Calculated properties

| formula | space group | method | result |
|---|---|---|---|
| tetragonal Ga2InAs2Sb | #119 | r²SCAN | cell volume V 319.8 Å³; number of atoms in the cell 12; volume per atom 26.65 Å³ |
| monoclinic CdNa2SiS3Te | #8 | HSE06 | cell volume V (Z = 2) 408.4 Å³ |
| hexagonal TiNi3 intermetallic | #194 | MEAM (force field) | cell volume V (8 atoms) 96.56 Å³ |
| trigonal In3SbAs2 | #156 | PET-OMAD-S (machine-learned potential) | cell volume V (Z = 1) 181.9 Å³ |